Task: estimate the PBEsol+DMFT result for an ErFe2B2(100) slab in I4/mmm (3.6 Å thick layer).
Answer: electronic specific heat coefficient 81.20 mJ/(mol K²)

Task: estimate the r2SCAN meta-GGA result for FrAmO2 in P63/mmc.
Answer: energy above the convex hull 0.0 meV/atom, DOS at the Fermi level 0.10 per eV per atom, unrenormalized Sommerfeld coefficient γ$_0$ 0.92 mJ/(mol K²), crystallographic density D$_x$ 10.07 g cm⁻³ and E$_{form}$ (SOC) -2.476 eV/atom

Task: estimate the r2SCAN meta-GGA result for Ca$_3$MnN$_3$ in Cmcm.
Answer: C$_V$ at 50 K 16.1 J/(mol K), C$_V$ at 100 K 60.9 J/(mol K), C$_V$ at 200 K 116.2 J/(mol K), C$_V$ at 298 K 140.0 J/(mol K), C$_V$ at 600 K 163.8 J/(mol K) and C$_V$ at 1000 K 170.8 J/(mol K)

Task: estimate the r2SCAN meta-GGA result for MnNi$_5$ in Cm.
Answer: energy above the convex hull 86 meV/atom, E$_{coh}$ 4.47 eV/atom, DOS at the Fermi level 0.94 per eV per atom, unrenormalized Sommerfeld coefficient γ$_0$ 13.38 mJ/(mol K²) and crystallographic density D$_x$ 8.73 g cm⁻³

Q: What does PET-OMAD-S (machine-learned potential) give for B2 ScZn?
A: The mean coefficient of linear thermal expansion at T = 300 K is 13.37 ppm/°C, the mode-averaged Grüneisen parameter at T = 300 K is 1.367, the C$_p$(300 K) is 48.30 J/(mol K) and the third-law entropy at 298.15 K is 70.74 J/(mol K).

Task: estimate the r2SCAN meta-GGA result for WRh$_5$Ga$_4$ in P4/mmm.
Answer: energy above the convex hull 29 meV/atom, E$_{coh}$ 5.25 eV/atom, DOS at the Fermi level 0.38 per eV per atom, unrenormalized Sommerfeld coefficient γ$_0$ 8.9 mJ/(mol K²), crystallographic density D$_x$ 11.82 g cm⁻³ and E$_{form}$ (SOC) -0.588 eV/atom

Task: estimate the r2SCAN meta-GGA result for YPTe in Pnma.
Answer: energy above the convex hull 65 meV/atom, E$_{coh}$ 4.56 eV/atom, DOS at the Fermi level 0.03 per eV per atom, unrenormalized Sommerfeld coefficient γ$_0$ 0.18 mJ/(mol K²), crystallographic density D$_x$ 5.65 g cm⁻³ and E$_{form}$ (SOC) -1.300 eV/atom

Task: estimate the PBEsol+DMFT result for Sc$_3$Co$_2$RhPt$_6$ in C2/m.
Answer: electronic specific heat coefficient 104.16 mJ/(mol K²)

Task: estimate the r2SCAN meta-GGA result for amorphous Fe55B19P18Zr8 (remark: a learned potential made the glass).
Answer: lattice vibrational entropy at 300 K 2.99 k_B per atom and ZPE 50.5 meV/atom

Task: estimate the PBEsol+DMFT result for hexagonal TiB$_2$ (uniaxially strained by +3.6% along [11$\bar{2}$0]).
Answer: electronic specific heat coefficient 1.008 mJ/(mol K²)
Experimentally, unstrained TiB2 (P6/mmm) has a Sommerfeld coefficient of 1.401 mJ/(mol K²).

Q: What does PBEsol+DMFT give for Ni6SnSb in P-6m2?
A: The electronic specific heat coefficient is 16.808 mJ/(mol K²).

Task: estimate the r2SCAN meta-GGA result for PdCu in R$\bar{3}$m.
Answer: energy above the convex hull 38 meV/atom, E$_{coh}$ 4.08 eV/atom, DOS at the Fermi level 0.45 per eV per atom, unrenormalized Sommerfeld coefficient γ$_0$ 2.12 mJ/(mol K²) and crystallographic density D$_x$ 10.56 g cm⁻³